First-principles data

Within r²SCAN, YPd4CuGa2 (R-3m) is found to have an unscreened plasma energy of the conduction electrons of 5.50 eV, a smallest eigenvalue of the unscreened plasma frequency tensor of 4.23 eV, a position of the lowest plasmon resonance of 12.33 eV, a plasmonic figure of merit −ε′/ε″ at 633 nm of 0.69, a solar absorptance at zero transmittance of 34 % and a fraction of daylight transmitted by a 10-nm-thick film of 38 %.
CaScZnGa (F-43m) was studied in r²SCAN, where its unscreened plasma energy of the conduction electrons equals 4.15 eV, its position of the lowest plasmon resonance equals 12.98 eV, its solar absorptance at zero transmittance equals 42 %, its fraction of daylight transmitted by a 10-nm-thick film equals 25 % and its average interband ε₂ between 800 and 2500 nm equals 33.
RuPdSrO6 (P312) was studied in r²SCAN, where its unscreened plasma energy of the conduction electrons equals 0.79 eV, its position of the lowest plasmon resonance equals 8.58 eV, its solar absorptance at zero transmittance equals 73 %, its fraction of daylight transmitted by a 10-nm-thick film equals 58 % and its average interband ε₂ between 800 and 2500 nm equals 3.0.
Pd2LaSi2 (I4/mmm) was studied in r²SCAN, where its unscreened plasma energy of the conduction electrons equals 5.23 eV, its smallest eigenvalue of the unscreened plasma frequency tensor equals 4.57 eV, its position of the lowest plasmon resonance equals 14.33 eV, its plasmonic figure of merit −ε′/ε″ at 633 nm equals 0.35, its solar absorptance at zero transmittance equals 42 % and its fraction of daylight transmitted by a 10-nm-thick film equals 44 %.
Within r²SCAN, VGe2 (I4/mcm) is found to have an unscreened plasma energy of the conduction electrons of 3.61 eV, a smallest eigenvalue of the unscreened plasma frequency tensor of 3.55 eV, a position of the lowest plasmon resonance of 18.35 eV, a solar absorptance at zero transmittance of 43 %, a fraction of daylight transmitted by a 10-nm-thick film of 17 % and a width of the photon-energy range with hyperbolic dispersion of 0.00 eV.
Ga2CuY (R-3m) was studied in r²SCAN, where its unscreened plasma energy of the conduction electrons equals 5.38 eV, its smallest eigenvalue of the unscreened plasma frequency tensor equals 4.69 eV, its position of the lowest plasmon resonance equals 13.72 eV, its plasmonic figure of merit −ε′/ε″ at 633 nm equals 0.07, its solar absorptance at zero transmittance equals 45 % and its fraction of daylight transmitted by a 10-nm-thick film equals 40 %.
Within r²SCAN, InPt2Sr5 (I4/mcm) is found to have an unscreened plasma energy of the conduction electrons of 1.84 eV, a smallest eigenvalue of the unscreened plasma frequency tensor of 1.78 eV, a position of the lowest plasmon resonance of 9.29 eV, a plasmonic figure of merit −ε′/ε″ at 633 nm of 0.13, a solar absorptance at zero transmittance of 47 % and a fraction of daylight transmitted by a 10-nm-thick film of 35 %.
Zr2Y2N3 (C2/m) was studied in r²SCAN, where its unscreened plasma energy of the conduction electrons equals 2.72 eV, its smallest eigenvalue of the unscreened plasma frequency tensor equals 2.41 eV, its position of the lowest plasmon resonance equals 12.99 eV, its solar absorptance at zero transmittance equals 52 %, its fraction of daylight transmitted by a 10-nm-thick film equals 41 % and its width of the photon-energy range with hyperbolic dispersion equals 0.00 eV.
Within r²SCAN, IrTi8Si2 (C2/m) is found to have an unscreened plasma energy of the conduction electrons of 2.09 eV, a smallest eigenvalue of the unscreened plasma frequency tensor of 1.89 eV, a position of the lowest plasmon resonance of 17.45 eV, a solar absorptance at zero transmittance of 42 %, a fraction of daylight transmitted by a 10-nm-thick film of 22 % and a width of the photon-energy range with hyperbolic dispersion of 0.00 eV.
Sn2Au4Y3Si2 (Immm) was studied in r²SCAN, where its unscreened plasma energy of the conduction electrons equals 2.75 eV, its smallest eigenvalue of the unscreened plasma frequency tensor equals 1.83 eV, its position of the lowest plasmon resonance equals 13.62 eV, its solar absorptance at zero transmittance equals 45 %, its fraction of daylight transmitted by a 10-nm-thick film equals 22 % and its width of the photon-energy range with hyperbolic dispersion equals 0.09 eV.
Within r²SCAN, RuMoNb2 (P4/mmm) is found to have an unscreened plasma energy of the conduction electrons of 5.36 eV, a smallest eigenvalue of the unscreened plasma frequency tensor of 5.22 eV, a position of the lowest plasmon resonance of 10.81 eV, a plasmonic figure of merit −ε′/ε″ at 633 nm of 0.18, a solar absorptance at zero transmittance of 35 % and a fraction of daylight transmitted by a 10-nm-thick film of 11 %.
Within r²SCAN, CaCuZn (C2/m) is found to have an unscreened plasma energy of the conduction electrons of 4.94 eV, a smallest eigenvalue of the unscreened plasma frequency tensor of 4.08 eV, a position of the lowest plasmon resonance of 11.51 eV, a plasmonic figure of merit −ε′/ε″ at 633 nm of 0.69, a solar absorptance at zero transmittance of 29 % and a fraction of daylight transmitted by a 10-nm-thick film of 29 %.